lanthanum cobalt indium carbide La₂Co₂In₂C (C2/m)
functional: r²SCAN
La 5d partial density of states at the Fermi level per eV per La atom: 0.56
La 4f partial density of states at the Fermi level per eV per La atom: 0.074
Co 3d partial density of states at the Fermi level per eV per Co atom: 0.81
In 5s partial density of states at the Fermi level per eV per In atom: 0.032
In 5p partial density of states at the Fermi level per eV per In atom: 0.50
C 2p partial density of states at the Fermi level per eV per C atom: 0.27

gadolinium nickel silicide GdNi₄Si (Cmmm)
functional: r²SCAN
Gd 5d partial density of states at the Fermi level per eV per Gd atom: 0.46
Gd 4f partial density of states at the Fermi level per eV per Gd atom: 0.025
Ni 3d partial density of states at the Fermi level per eV per Ni atom: 0.55
Si 3p partial density of states at the Fermi level per eV per Si atom: 0.37

copper iron chromium selenide Cu₃FeCr₈Se₁₆ (P4̄m2)
functional: r²SCAN
Cu 3d partial density of states at the Fermi level per eV per Cu atom: 0.30
Fe 3d partial density of states at the Fermi level per eV per Fe atom: 0.29
Cr 3d partial density of states at the Fermi level per eV per Cr atom: 0.13
Se 4p partial density of states at the Fermi level per eV per Se atom: 0.25

ScNb₂Mn₃ intermetallic (P4/mmm)
functional: r²SCAN
Sc 3d partial density of states at the Fermi level per eV per Sc atom: 0.83
Nb 4d partial density of states at the Fermi level per eV per Nb atom: 0.62
Mn 3d partial density of states at the Fermi level per eV per Mn atom: 0.49

rock-salt LaSb (Fm-3m)
functional: r2SCAN+rVV10
La 5d partial density of states at the Fermi level per eV per La atom: 0.059
La 4f partial density of states at the Fermi level per eV per La atom: 0.018
Sb 5s partial density of states at the Fermi level per eV per Sb atom: 0.00
Sb 5p partial density of states at the Fermi level per eV per Sb atom: 0.064

Sc2ZnP (Amm2)
functional: r²SCAN
Sc 3d partial density of states at the Fermi level per eV per Sc atom: 0.98
Zn 3d partial density of states at the Fermi level per eV per Zn atom: 0.018
P 3p partial density of states at the Fermi level per eV per P atom: 0.051

Ti₅Si₂Sb (I4/mcm)
functional: r²SCAN
Ti 3d partial density of states at the Fermi level per eV per Ti atom: 1.19
Si 3p partial density of states at the Fermi level per eV per Si atom: 0.083
Sb 5s partial density of states at the Fermi level per eV per Sb atom: 0.012
Sb 5p partial density of states at the Fermi level per eV per Sb atom: 0.056

molybdenum iron germanide MoFe₂Ge₃ (Pmc2₁)
functional: r²SCAN
Mo 4d partial density of states at the Fermi level per eV per Mo atom: 0.59
Fe 3d partial density of states at the Fermi level per eV per Fe atom: 0.53
Ge 4s partial density of states at the Fermi level per eV per Ge atom: 0.025
Ge 4p partial density of states at the Fermi level per eV per Ge atom: 0.13

CePt2B (P6222)
functional: r²SCAN
Ce 5d partial density of states at the Fermi level per eV per Ce atom: 0.37
Ce 4f partial density of states at the Fermi level per eV per Ce atom: 0.51
Pt 5d partial density of states at the Fermi level per eV per Pt atom: 0.11
B 2p partial density of states at the Fermi level per eV per B atom: 0.17

La7PS5 (Cmcm)
functional: r2SCAN+rVV10
La 5d partial density of states at the Fermi level per eV per La atom: 0.66
La 4f partial density of states at the Fermi level per eV per La atom: 0.12
P 3p partial density of states at the Fermi level per eV per P atom: 0.069
S 3p partial density of states at the Fermi level per eV per S atom: 0.046

ytterbium phosphide YbP (Fm3̄m)
functional: r²SCAN
Yb 5d partial density of states at the Fermi level per eV per Yb atom: 0.27
Yb 4f partial density of states at the Fermi level per eV per Yb atom: 3.63
P 3p partial density of states at the Fermi level per eV per P atom: 0.61

NbCuGeSi (P4/nmm)
functional: r²SCAN
Nb 4d partial density of states at the Fermi level per eV per Nb atom: 0.58
Cu 3d partial density of states at the Fermi level per eV per Cu atom: 0.031
Ge 4s partial density of states at the Fermi level per eV per Ge atom: 0.005
Ge 4p partial density of states at the Fermi level per eV per Ge atom: 0.075
Si 3p partial density of states at the Fermi level per eV per Si atom: 0.045

Sr2RhCu6Zn (C2/m)
functional: r²SCAN
Sr 4d partial density of states at the Fermi level per eV per Sr atom: 0.33
Rh 4d partial density of states at the Fermi level per eV per Rh atom: 0.62
Cu 3d partial density of states at the Fermi level per eV per Cu atom: 0.091
Zn 3d partial density of states at the Fermi level per eV per Zn atom: 0.007

calcium palladium phosphide CaPd₂P (Cmcm)
functional: r²SCAN
Ca 3d partial density of states at the Fermi level per eV per Ca atom: 0.23
Pd 4d partial density of states at the Fermi level per eV per Pd atom: 0.25
P 3p partial density of states at the Fermi level per eV per P atom: 0.44

Th2Ni17-type Ti₂Be₁₇
functional: r²SCAN
Ti 3d partial density of states at the Fermi level per eV per Ti atom: 0.69

Mg15Sb (P-6m2)
functional: r²SCAN
Sb 5s partial density of states at the Fermi level per eV per Sb atom: 0.014
Sb 5p partial density of states at the Fermi level per eV per Sb atom: 0.37

strontium platinum germanide SrPtGe₃ (I4mm)
functional: r²SCAN
Sr 4d partial density of states at the Fermi level per eV per Sr atom: 0.17
Pt 5d partial density of states at the Fermi level per eV per Pt atom: 0.22
Ge 4s partial density of states at the Fermi level per eV per Ge atom: 0.041
Ge 4p partial density of states at the Fermi level per eV per Ge atom: 0.30

Mg₃Pd₂Zn₄ intermetallic (C2/m)
functional: r²SCAN
Pd 4d partial density of states at the Fermi level per eV per Pd atom: 0.11
Zn 3d partial density of states at the Fermi level per eV per Zn atom: 0.005

bismuth scandium oxide Bi₂ScO₆ (P321)
functional: r²SCAN
Bi 6s partial density of states at the Fermi level per eV per Bi atom: 0.24
Bi 6p partial density of states at the Fermi level per eV per Bi atom: 0.027
Sc 3d partial density of states at the Fermi level per eV per Sc atom: 0.059
O 2p partial density of states at the Fermi level per eV per O atom: 0.21

La₄PtGa₃ intermetallic (Pmm2)
functional: r²SCAN
La 5d partial density of states at the Fermi level per eV per La atom: 0.97
La 4f partial density of states at the Fermi level per eV per La atom: 0.10
Pt 5d partial density of states at the Fermi level per eV per Pt atom: 0.21
Ga 4s partial density of states at the Fermi level per eV per Ga atom: 0.019
Ga 4p partial density of states at the Fermi level per eV per Ga atom: 0.56

RhAu₄ intermetallic (I4/m)
functional: r²SCAN
Rh 4d partial density of states at the Fermi level per eV per Rh atom: 1.29
Au 5d partial density of states at the Fermi level per eV per Au atom: 0.11

scandium nickel phosphide Sc₃Ni₇P₄ (C2/m)
functional: r²SCAN
Sc 3d partial density of states at the Fermi level per eV per Sc atom: 0.44
Ni 3d partial density of states at the Fermi level per eV per Ni atom: 0.63
P 3p partial density of states at the Fermi level per eV per P atom: 0.32

Ca3CuZn (C2/m)
functional: r²SCAN
Ca 3d partial density of states at the Fermi level per eV per Ca atom: 0.64
Cu 3d partial density of states at the Fermi level per eV per Cu atom: 0.058
Zn 3d partial density of states at the Fermi level per eV per Zn atom: 0.007

Ba₄RhAuZn₂ intermetallic (P6̄m2)
functional: r2SCAN+rVV10
Ba 5d partial density of states at the Fermi level per eV per Ba atom: 0.68
Rh 4d partial density of states at the Fermi level per eV per Rh atom: 0.38
Au 5d partial density of states at the Fermi level per eV per Au atom: 0.035
Zn 3d partial density of states at the Fermi level per eV per Zn atom: 0.005

ScIrPtGa intermetallic (Pmmm)
functional: r²SCAN
Sc 3d partial density of states at the Fermi level per eV per Sc atom: 0.40
Ir 5d partial density of states at the Fermi level per eV per Ir atom: 0.33
Pt 5d partial density of states at the Fermi level per eV per Pt atom: 0.15
Ga 4s partial density of states at the Fermi level per eV per Ga atom: 0.15
Ga 4p partial density of states at the Fermi level per eV per Ga atom: 0.17

CaPtZn₃ intermetallic (Cmcm)
functional: r²SCAN
Ca 3d partial density of states at the Fermi level per eV per Ca atom: 0.41
Pt 5d partial density of states at the Fermi level per eV per Pt atom: 0.15
Zn 3d partial density of states at the Fermi level per eV per Zn atom: 0.007

Sr₄Pt₃Ga intermetallic (Pmm2)
functional: r²SCAN
Sr 4d partial density of states at the Fermi level per eV per Sr atom: 0.27
Pt 5d partial density of states at the Fermi level per eV per Pt atom: 0.13
Ga 4s partial density of states at the Fermi level per eV per Ga atom: 0.026
Ga 4p partial density of states at the Fermi level per eV per Ga atom: 0.72

Y₂Ir₄Ga₃Al intermetallic (P4̄m2)
functional: r²SCAN
Y 4d partial density of states at the Fermi level per eV per Y atom: 0.47
Ir 5d partial density of states at the Fermi level per eV per Ir atom: 0.34
Ga 4s partial density of states at the Fermi level per eV per Ga atom: 0.049
Ga 4p partial density of states at the Fermi level per eV per Ga atom: 0.28
Al 3p partial density of states at the Fermi level per eV per Al atom: 0.33

Zr₆Ni₇Al₁₆ intermetallic (Fm3̄m)
functional: r²SCAN
Zr 4d partial density of states at the Fermi level per eV per Zr atom: 1.01
Ni 3d partial density of states at the Fermi level per eV per Ni atom: 0.26
Al 3p partial density of states at the Fermi level per eV per Al atom: 0.20

CrFe₅ intermetallic (Cmmm)
functional: r²SCAN
Cr 3d partial density of states at the Fermi level per eV per Cr atom: 0.87
Fe 3d partial density of states at the Fermi level per eV per Fe atom: 0.39

Th₃CmO₈ (R3̄m)
functional: r²SCAN
Th 6d partial density of states at the Fermi level per eV per Th atom: 0.007
Th 5f partial density of states at the Fermi level per eV per Th atom: 0.010
Cm 6d partial density of states at the Fermi level per eV per Cm atom: 0.028
Cm 5f partial density of states at the Fermi level per eV per Cm atom: 0.65
O 2p partial density of states at the Fermi level per eV per O atom: 0.12

Cr₅Ga intermetallic (Cmmm)
functional: r²SCAN
Cr 3d partial density of states at the Fermi level per eV per Cr atom: 0.039
Ga 4s partial density of states at the Fermi level per eV per Ga atom: 0.007
Ga 4p partial density of states at the Fermi level per eV per Ga atom: 0.007